* orthorhombic WNbTlO6 (No. 46), gap: HSE06, wavelength: 589, thickness: 500: r2SCAN meta-GGA theoretical Kane energy at the minimum direct band gap 0.14 eV
* rhombohedral TiGeO3 (No. 148): r2SCAN meta-GGA theoretical Kane energy at the minimum direct band gap 0.76 eV
* trigonal Sn2Cs3Br9 (No. 156), gap: HSE06, wavelength: 589, thickness: 50: r2SCAN meta-GGA theoretical Kane energy at the minimum direct band gap 1.08 eV
* trigonal LiP (No. 154), gap: HSE06, wavelength: 589, thickness: 500: r²SCAN+D4 theoretical Kane energy at the minimum direct band gap 1.22 eV
* monoclinic Ta2Sn2O7 (No. 9): r2SCAN meta-GGA theoretical Kane energy at the minimum direct band gap 0.33 eV
* rhombohedral Al2Ga2InSb5 (No. 160): r²SCAN+rVV10 theoretical Kane energy at the minimum direct band gap 3.32 eV, theoretical optical absorption edge minus bandgap 0.61 eV
* stibiocolumbite (NbSbO4): r2SCAN meta-GGA theoretical Kane energy at the minimum direct band gap 0.04 eV
* tetragonal PdCs2Br4Cl2 (No. 139): r²SCAN+rVV10 theoretical Kane energy at the minimum direct band gap 0.00 eV
* hexagonal SrLiP (No. 194), gap: G0W0, wavelength: 589, thickness: 500: r2SCAN meta-GGA theoretical Kane energy at the minimum direct band gap 4.49 eV
* monoclinic K3P4F3 (No. 10): r²SCAN+rVV10 theoretical Kane energy at the minimum direct band gap 0.00 eV
* orthorhombic NbNBr2 (No. 44): r²SCAN+D4 theoretical Kane energy at the minimum direct band gap 0.12 eV
* triclinic Ti12Hg7Sr5O36 (No. 2): r2SCAN meta-GGA theoretical Kane energy at the minimum direct band gap 0.07 eV